Calculated properties

Ca2 Fe1 N2 (No. 12) by LDA (remark: not the ground state) -> total spin moment 1.83 μB per formula unit
germania (GeO2) (No. 206) by r2SCAN -> total spin moment 0.00 μB per formula unit
La2NiMnO6 (C2) by r2SCAN+U -> total spin moment 0.00 μB per formula unit
BaMn2PAs (I4mm) by r2SCAN (remark: other calculations of this phase find no net moment) -> total spin moment 4.05 μB per formula unit